Calculated properties

r2SCAN run on TiFe4Pd intermetallic (F-43m) finished: per-atom electron population of the occupied Ti(3d) states = 2.9, occupied Ti 3d band center relative to the Fermi level = -1.80 eV, per-atom electron population of the occupied Fe(3d) states = 6.8, occupied Fe 3d band center relative to the Fermi level = -2.52 eV, per-atom electron population of the occupied Pd(4d) states = 9.3, occupied Pd 4d band center relative to the Fermi level = -3.34 eV
r²SCAN+rVV10 run on TlScTe2 (P63/mmc) finished: per-atom electron population of the occupied Tl(6s) states = 1.9, normalized first moment of the occupied Tl 6s projected density of states about the VBM = -5.82 eV, per-atom electron population of the occupied Tl(6p) states = 1.0, per-atom electron population of the occupied Sc(3d) states = 1.7, normalized first moment of the occupied Sc 3d projected density of states about the VBM = -2.91 eV, per-atom electron population of the occupied Te(5s) states = 1.7
r2SCAN run on Zn4In2Ga5 intermetallic (P-1) finished: per-atom electron population of the occupied Ga(4s) states = 1.3, occupied Ga 4s band center relative to the Fermi level = -6.09 eV, per-atom electron population of the occupied Ga(4p) states = 2.3, occupied Ga 4p band center relative to the Fermi level = -3.82 eV
r2SCAN run on SmRh3C (samarium rhodium carbide) (Pm-3m) finished: per-atom electron population of the occupied Sm(5d) states = 2.1, occupied Sm 5d band center relative to the Fermi level = -3.34 eV, per-atom electron population of the occupied Rh(4d) states = 8.1, occupied Rh 4d band center relative to the Fermi level = -2.94 eV, per-atom electron population of the occupied C(2p) states = 3.1, occupied C 2p band center relative to the Fermi level = -5.87 eV
r²SCAN+rVV10 run on Na2C6O4Br2·4H2O (P-1) finished: per-atom electron population of the occupied Br(4p) states = 5.0, normalized first moment of the occupied Br 4p projected density of states about the VBM = -3.03 eV
r2SCAN run on Sc7C2Cl10 (C2/m) finished: per-atom electron population of the occupied Sc(3d) states = 1.6, occupied Sc 3d band center relative to the Fermi level = -3.59 eV, per-atom electron population of the occupied C(2p) states = 3.5, occupied C 2p band center relative to the Fermi level = -2.77 eV, per-atom electron population of the occupied Cl(3p) states = 5.4, occupied Cl 3p band center relative to the Fermi level = -5.83 eV
r2SCAN run on Sc2CoSi2 (C2/m) finished: per-atom electron population of the occupied Sc(3d) states = 1.9, occupied Sc 3d band center relative to the Fermi level = -2.00 eV, per-atom electron population of the occupied Co(3d) states = 8.0, occupied Co 3d band center relative to the Fermi level = -2.00 eV, per-atom electron population of the occupied Si(3p) states = 3.2, occupied Si 3p band center relative to the Fermi level = -3.19 eV
r2SCAN run on Hf5Fe4Co (P4/mmm) finished: per-atom electron population of the occupied Hf(5d) states = 3.2, occupied Hf 5d band center relative to the Fermi level = -2.40 eV, per-atom electron population of the occupied Fe(3d) states = 6.9, occupied Fe 3d band center relative to the Fermi level = -1.62 eV, per-atom electron population of the occupied Co(3d) states = 7.8, occupied Co 3d band center relative to the Fermi level = -2.39 eV
r²SCAN+rVV10 run on KLiPtBr6 (potassium lithium platinum bromide) (P312) finished: per-atom electron population of the occupied K(3p) states = 6.0, normalized first moment of the occupied K 3p projected density of states about the VBM = -12.23 eV, per-atom electron population of the occupied Pt(5d) states = 8.2, normalized first moment of the occupied Pt 5d projected density of states about the VBM = -3.38 eV, per-atom electron population of the occupied Br(4p) states = 5.4, normalized first moment of the occupied Br 4p projected density of states about the VBM = -1.56 eV
r2SCAN run on Hf6In2S (hafnium indium sulfide) (Fm-3m) finished: per-atom electron population of the occupied Hf(5d) states = 3.1, normalized first moment of the occupied Hf 5d projected density of states about the VBM = -1.81 eV, per-atom electron population of the occupied In(5s) states = 1.1, normalized first moment of the occupied In 5s projected density of states about the VBM = -6.16 eV, per-atom electron population of the occupied In(5p) states = 2.5, normalized first moment of the occupied In 5p projected density of states about the VBM = -2.41 eV
r2SCAN run on Nb2NiRh3 (Cmmm) finished: per-atom electron population of the occupied Nb(4d) states = 4.1, occupied Nb 4d band center relative to the Fermi level = -3.44 eV, per-atom electron population of the occupied Ni(3d) states = 8.8, occupied Ni 3d band center relative to the Fermi level = -2.32 eV, per-atom electron population of the occupied Rh(4d) states = 8.2, occupied Rh 4d band center relative to the Fermi level = -3.46 eV
r2SCAN run on Ti2MnNiPt2Ga2 (P-4m2) finished: per-atom electron population of the occupied Pt(5d) states = 8.9, occupied Pt 5d band center relative to the Fermi level = -4.50 eV, per-atom electron population of the occupied Ga(4s) states = 1.2, occupied Ga 4s band center relative to the Fermi level = -7.71 eV, per-atom electron population of the occupied Ga(4p) states = 2.7, occupied Ga 4p band center relative to the Fermi level = -3.91 eV
r2SCAN run on Zr6BAs2 (P-62m) finished: per-atom electron population of the occupied Zr(4d) states = 3.1, occupied Zr 4d band center relative to the Fermi level = -1.87 eV, per-atom electron population of the occupied B(2p) states = 2.6, occupied B 2p band center relative to the Fermi level = -2.31 eV, per-atom electron population of the occupied As(4s) states = 1.5, occupied As 4s band center relative to the Fermi level = -11.78 eV
r2SCAN run on Nb4GeC2Sb (P-6m2) finished: per-atom electron population of the occupied C(2p) states = 3.2, occupied C 2p band center relative to the Fermi level = -4.62 eV, per-atom electron population of the occupied Sb(5s) states = 1.5, occupied Sb 5s band center relative to the Fermi level = -10.35 eV, per-atom electron population of the occupied Sb(5p) states = 3.4, occupied Sb 5p band center relative to the Fermi level = -4.07 eV
r2SCAN run on Y3Ge4 (Cmcm) finished: per-atom electron population of the occupied Y(4d) states = 2.1, occupied Y 4d band center relative to the Fermi level = -2.28 eV, per-atom electron population of the occupied Ge(4s) states = 1.4, occupied Ge 4s band center relative to the Fermi level = -8.37 eV, per-atom electron population of the occupied Ge(4p) states = 2.9, occupied Ge 4p band center relative to the Fermi level = -2.60 eV
r2SCAN run on Ti3GaC (titanium gallium carbide) (Pmmn) finished: per-atom electron population of the occupied Ti(3d) states = 2.8, occupied Ti 3d band center relative to the Fermi level = -1.83 eV, per-atom electron population of the occupied Ga(4s) states = 1.2, occupied Ga 4s band center relative to the Fermi level = -6.59 eV, per-atom electron population of the occupied Ga(4p) states = 2.6, occupied Ga 4p band center relative to the Fermi level = -2.36 eV
r²SCAN+rVV10 run on Tl2CeP2S7 (P21/c) finished: per-atom electron population of the occupied Tl(6s) states = 2.0, normalized first moment of the occupied Tl 6s projected density of states about the VBM = -4.88 eV, per-atom electron population of the occupied Tl(6p) states = 0.8, per-atom electron population of the occupied Ce(5d) states = 1.7, per-atom electron population of the occupied Ce(4f) states = 1.2, normalized first moment of the occupied Ce 4f projected density of states about the VBM = -0.24 eV
r2SCAN run on YRh2Ga2 intermetallic (I4/mmm) finished: per-atom electron population of the occupied Y(4d) states = 1.8, occupied Y 4d band center relative to the Fermi level = -2.59 eV, per-atom electron population of the occupied Rh(4d) states = 8.4, occupied Rh 4d band center relative to the Fermi level = -2.51 eV, per-atom electron population of the occupied Ga(4s) states = 1.1, occupied Ga 4s band center relative to the Fermi level = -7.06 eV
r2SCAN run on SrPtAsO6 (P312) finished: per-atom electron population of the occupied Pt(5d) states = 7.4, occupied Pt 5d band center relative to the Fermi level = -4.24 eV, per-atom electron population of the occupied As(4s) states = 0.7, occupied As 4s band center relative to the Fermi level = -9.53 eV, per-atom electron population of the occupied As(4p) states = 1.1, occupied As 4p band center relative to the Fermi level = -5.83 eV
r2SCAN run on Mn4FeGe3 (manganese iron germanide) (P-31m) finished: per-atom electron population of the occupied Mn(3d) states = 5.8, occupied Mn 3d band center relative to the Fermi level = -2.79 eV, per-atom electron population of the occupied Fe(3d) states = 6.9, occupied Fe 3d band center relative to the Fermi level = -2.52 eV, per-atom electron population of the occupied Ge(4s) states = 1.5, occupied Ge 4s band center relative to the Fermi level = -9.80 eV
r²SCAN+U run on GdCrTeO6 (P-31c) finished: per-atom electron population of the occupied Te(5s) states = 0.7, normalized first moment of the occupied Te 5s projected density of states about the VBM = -9.88 eV, per-atom electron population of the occupied Te(5p) states = 1.2, normalized first moment of the occupied Te 5p projected density of states about the VBM = -6.09 eV, per-atom electron population of the occupied O(2p) states = 5.0, normalized first moment of the occupied O 2p projected density of states about the VBM = -3.18 eV
r2SCAN run on Ba3Ga2SnSi (barium gallium tin silicide) (Imm2) finished: per-atom electron population of the occupied Ba(5p) states = 6.0, occupied Ba 5p band center relative to the Fermi level = -14.01 eV, per-atom electron population of the occupied Ga(4s) states = 1.2, occupied Ga 4s band center relative to the Fermi level = -6.54 eV, per-atom electron population of the occupied Ga(4p) states = 2.6, occupied Ga 4p band center relative to the Fermi level = -2.58 eV
r2SCAN run on Sr3Rh4Si4 (strontium rhodium silicide) (Immm) finished: per-atom electron population of the occupied Rh(4d) states = 8.6, occupied Rh 4d band center relative to the Fermi level = -2.71 eV, per-atom electron population of the occupied Si(3p) states = 3.0, occupied Si 3p band center relative to the Fermi level = -3.10 eV
r2SCAN run on Mn4ZnInN2 (manganese zinc indium nitride) (P-6m2) finished: per-atom electron population of the occupied In(5p) states = 2.4, occupied In 5p band center relative to the Fermi level = -3.97 eV, per-atom electron population of the occupied N(2p) states = 4.4, occupied N 2p band center relative to the Fermi level = -5.30 eV
r²SCAN+rVV10 run on K2PtTeS (Imm2) finished: per-atom electron population of the occupied Te(5p) states = 4.7, normalized first moment of the occupied Te 5p projected density of states about the VBM = -2.40 eV, per-atom electron population of the occupied S(3p) states = 4.9, normalized first moment of the occupied S 3p projected density of states about the VBM = -2.66 eV
r2SCAN run on HfSn2 (Fddd) finished: per-atom electron population of the occupied Hf(5d) states = 3.3, occupied Hf 5d band center relative to the Fermi level = -2.12 eV, per-atom electron population of the occupied Sn(5s) states = 1.4, occupied Sn 5s band center relative to the Fermi level = -7.50 eV, per-atom electron population of the occupied Sn(5p) states = 2.6, occupied Sn 5p band center relative to the Fermi level = -3.42 eV
r²SCAN+rVV10 run on C16H11MnN4O3 (P-1) finished: per-atom electron population of the occupied Mn(3d) states = 5.9, normalized first moment of the occupied Mn 3d projected density of states about the VBM = -2.28 eV, per-atom electron population of the occupied C(2p) states = 2.6, normalized first moment of the occupied C 2p projected density of states about the VBM = -5.54 eV, per-atom electron population of the occupied O(2p) states = 4.4, normalized first moment of the occupied O 2p projected density of states about the VBM = -6.69 eV
r2SCAN run on potassium pentafluoroantimonate(III) (P21/c) finished: per-atom electron population of the occupied F(2p) states = 5.7, normalized first moment of the occupied F 2p projected density of states about the VBM = -3.23 eV
r2SCAN run on Mn4Co11Ga5 intermetallic (R-3m) finished: per-atom electron population of the occupied Mn(3d) states = 5.7, occupied Mn 3d band center relative to the Fermi level = -2.29 eV, per-atom electron population of the occupied Co(3d) states = 7.9, occupied Co 3d band center relative to the Fermi level = -2.03 eV, per-atom electron population of the occupied Ga(4s) states = 1.3, occupied Ga 4s band center relative to the Fermi level = -7.61 eV
r2SCAN run on AcSF (P4/nmm) finished: per-atom electron population of the occupied Ac(6d) states = 1.3, normalized first moment of the occupied Ac 6d projected density of states about the VBM = -3.32 eV, per-atom electron population of the occupied Ac(5f) states = 0.4, normalized first moment of the occupied Ac 5f projected density of states about the VBM = -2.89 eV, per-atom electron population of the occupied S(3p) states = 4.6, normalized first moment of the occupied S 3p projected density of states about the VBM = -1.10 eV
r2SCAN run on Zr5Co2Bi intermetallic (I4/mcm) finished: per-atom electron population of the occupied Zr(4d) states = 3.1, occupied Zr 4d band center relative to the Fermi level = -1.84 eV, per-atom electron population of the occupied Co(3d) states = 7.8, occupied Co 3d band center relative to the Fermi level = -2.03 eV, per-atom electron population of the occupied Bi(6s) states = 1.6, occupied Bi 6s band center relative to the Fermi level = -11.73 eV
r²SCAN+U run on SrLaCoFeO6 (Cm) finished: per-atom electron population of the occupied La(5d) states = 1.1, normalized first moment of the occupied La 5d projected density of states about the VBM = -3.18 eV, per-atom electron population of the occupied La(4f) states = 0.2, normalized first moment of the occupied La 4f projected density of states about the VBM = -2.27 eV, per-atom electron population of the occupied Co(3d) states = 6.9, normalized first moment of the occupied Co 3d projected density of states about the VBM = -4.01 eV